Simulation summary

r²SCAN with HSE06 band edges gives a substitutional lithium dopant (Li_C) in cubic diamond (C) a zero-phonon line for electron capture in charge state 0 of 2.86 eV, a Franck-Condon shift dFC for capture of an electron by a center of charge 0 of 0.36 eV, a mean phonon energy ħω for electron capture at q = 0 of 69 meV and a vertical emission energy for radiative electron capture by the 0 state of 2.50 eV.

DFT-r2SCAN predicts that Sc2HfCo2 intermetallic (Cmmm) has an enthalpy of formation of -0.24 eV atom⁻¹.

DFT-r2SCAN predicts that SnWMoTe6 (tin tungsten molybdenum telluride) (Cm) (remark: doubtful: it includes the strain energy of another functional's geometry) has an enthalpy of formation of -0.04 eV atom⁻¹.

DFT-PBEsol predicts that a (110) film of TiV2Mo (about 9 Å thick, with Ta for the outermost Ti) has a D(E) averaged from about 0.2 eV below to about 0.2 eV above EF of 1.358 states/eV per atom.

DFT-r2SCAN predicts that BaPdWO6 (barium palladium tungsten oxide) (P312) has a vibrational free energy F_vib at T = 50 K of 65 meV per atom, a vibrational free energy F_vib at T = 100 K of 63 meV per atom, a vibrational free energy F_vib at T = 200 K of 51 meV per atom, a vibrational free energy F_vib at T = 298 K of 32 meV per atom, a vibrational free energy F_vib at T = 600 K of -62 meV per atom and a vibrational free energy F_vib at T = 1000 K of -242 meV per atom.

HSE12s gives TaRhPt intermetallic (P63/mmc) a minimum optical phonon frequency ω_min at the Γ point (imaginary modes negative) of 76.91 cm^-1.

r²SCAN+rVV10 predicts that Ba2PdSi (barium palladium silicide) (R3m) has a Vzz(Pd) of 12.1 ×10²¹ V/m², an EFG asymmetry (Pd) of 0.00, a Pd quadrupolar coupling constant CQ (absolute value) of 194 MHz, a highest nuclear quadrupole resonance frequency of palladium of 58.2 MHz, a Vzz(Si) of -1.75 ×10²¹ V/m² and an EFG asymmetry (Si) of 0.00.

DFT-r2SCAN predicts that MgAg5Zn6 intermetallic (Immm) has a NN Ag–Zn separation of 2.70 angstrom and a NN Mg–Zn separation of 2.81 angstrom.

DFT-HSE06 predicts that a germanium dopant on an aluminum site next to a nitrogen vacancy (Ge_Al–V_N) in AlN (aluminum nitride) has a pairing energy (Ge_Al⁺ + V_N²⁺ → (Ge_Al-V_N)³⁺, positive means attraction) of -0.92 eV, a pairing energy (Ge_Al⁺ + V_N⁺ → (Ge_Al-V_N)²⁺, positive means attraction) of 0.00 eV, a pairing energy (Ge_Al⁺ + V_N⁰ → (Ge_Al-V_N)⁺, positive means attraction) of 1.23 eV, a pairing energy (Ge_Al⁺ + V_N⁻ → (Ge_Al-V_N)⁰, positive means attraction) of 2.60 eV and a pairing energy (Ge_Al⁻ + V_N⁻ → (Ge_Al-V_N)²⁻, positive means attraction) of 2.70 eV.

DFT-r2SCAN gives the H-terminated diamond (100)/Re interface a γ_int of 3.19 J/m^2.

DFT-r2SCAN predicts that RbSi2BO6 (P212121) has an effective mass of electrons of 0.52 mₑ.

vdW-DF3-opt2 predicts that Sn6GeSi5 (P3m1) (+1.5% (11-20) biaxial strain) has an energy difference ΔE with respect to the unstrained lattice of 3.183 meV per atom and an average in-plane stress (σxx + σyy)/2 (tensile > 0) of 1.483 GPa.

r²SCAN+rVV10 gives CaZrSe3 (calcium zirconium selenide) (P63/mmc) a 400–700 nm absorption cross section per volume of a sphere in water in the small-particle limit of 11 μm²/μm³ and a 700–1350 nm absorption cross section per volume of a sphere in water in the small-particle limit of 4.5 μm²/μm³.

r²SCAN+rVV10 gives glassy Ge46Te14S40 (remark: a learned potential made the glass; this method failed its lab check; its conductivities tend to be low) a κAF(100 K) of 0.181 W/(m·K), a κAF(150 K) of 0.197 W/(m·K), a κAF(200 K) of 0.204 W/(m·K), a κAF(250 K) of 0.208 W/(m·K), a κAF(400 K) of 0.213 W/(m·K) and a κAF(500 K) of 0.214 W/(m·K).

DFT-HSE06 predicts that Pd3PtAg2S6 (palladium platinum silver sulfide) (P-3m1) has a V/N of 18.9 A^3/atom.

DFT-r2SCAN predicts that MoRh2Ir (Ama2) has a NN Mo–Rh separation of 2.68 angstrom and a NN Rh–Ir separation of 2.69 angstrom.

DFT-r2SCAN predicts that ZnGaAl2 intermetallic (P4/mmm) has a Zn 3d partial density of states at the Fermi level per eV per Zn atom of 0.016, a Ga 4s partial density of states at the Fermi level per eV per Ga atom of 0.11, a Ga 4p partial density of states at the Fermi level per eV per Ga atom of 0.27 and an Al 3p partial density of states at the Fermi level per eV per Al atom of 0.25.

r²SCAN+rVV10 with HSE06 band edges predicts that P63/mmc WS2(0001) on I-42m Cu2CdSiTe4(103) has a barrier height for holes going from the film to the substrate of -0.60 eV and a barrier height for electrons going from the substrate to the film of -0.24 eV.

r²SCAN with HSE06 band edges predicts that the nitrogen self-interstitial (N_i) in α-NaFeO2-type HfSrN2 (under the most favorable growth conditions for the defect) (remark: further charges may be stable) has a defect formation energy ΔHD,q (q = +3, EF = EV) of 2.45 eV, a defect formation energy ΔHD,q (q = +1, EF = EV) of 2.89 eV, a defect formation energy ΔHD,q (q = 0, EF = EV) of 3.81 eV and a defect formation energy ΔHD,q (q = -1, EF = EV) of 4.66 eV.

MACE-MPA-0 (machine-learned potential) predicts that CrPt6Bi intermetallic (P4/mmm) has a Voigt–Reuss–Hill shear modulus of 38.22 GPa, a modulus of elasticity (Hill average) of 107.5 GPa, a C11 of 241.1 GPa, a C12 of 165.9 GPa, a C13 of 165.1 GPa and a C33 of 233.8 GPa.

r²SCAN+rVV10 gives W2NbSe4S2 (R3m) an average QTAIM charge of Nb of 1.71 e, an average QTAIM charge of W of 1.18 e, an average QTAIM charge of Se of -0.57 e and an average QTAIM charge of S of -0.89 e.

DFT-HSE06 predicts that the (0001) face of Ta2W5 intermetallic (R-3m) (12.9 Å thick film) has a work function φ of 4.26 eV.

DFT-r2SCAN gives YPd intermetallic (Pnma) a total magnetic moment per atom of 0.00 μB/atom.

DFT-r2SCAN predicts that In3Ga3P2As4 (P3m1) (+0.8% biaxial strain in the (11-20) plane) has a V/N of 25.0 A^3/atom.